{"compound": "monoclinic Ac(SH)S", "space_group": "P2_1/c, No. 14", "method": "r2SCAN+rVV10", "unit cell volume [Å³]": 398.9, "number of formula units Z": 4}
{"compound": "Pb2Cd2SSe3", "space_group": "P3m1", "method": "r2SCAN meta-GGA", "unit cell volume (8 atoms) [Å³]": 260.6, "volume per atom [Å³]": 32.58}
{"compound": "tetragonal BiMnO4", "space_group": "I4_1/amd, No. 141", "method": "r2SCAN meta-GGA", "unit cell volume (Z = 4) [Å³]": 335.0}
{"compound": "D022 VPt3", "method": "DFT (PBEsol)", "unit cell volume (8 atoms) [Å³]": 115.2, "volume per atom [Å³]": 14.39}